## cubic ScPtSb(110) on top of cubic GaP(110)
r²SCAN+rVV10 with HSE06 band edges results
valence-band offset (film minus the substrate): 1.24 eV
conduction-band offset (film minus the substrate): -0.192 eV

## monoclinic HfS₃(001) on top of rhombohedral IrF₃(101̄4)
r²SCAN+rVV10 with HSE06 band edges results
valence-band offset (film minus the substrate): -0.88 eV
conduction-band offset (film minus the substrate): -2.17 eV

## hexagonal ZnO(101̄0) on top of MoSi2-type OsAl₂(001)
r²SCAN+rVV10 with HSE06 band edges results
valence-band offset (film minus the substrate): -2.03 eV
conduction-band offset (film minus the substrate): -0.54 eV

## C-type Dy₂O₃(110) on top of tetragonal InGaAs₂(100) [zincblende (110)], coincidence cell 2
r²SCAN+rVV10 with HSE06 band edges results
remark: 4f levels left out
valence-band offset (film minus the substrate): -2.77 eV
conduction-band offset (film minus the substrate): 2.17 eV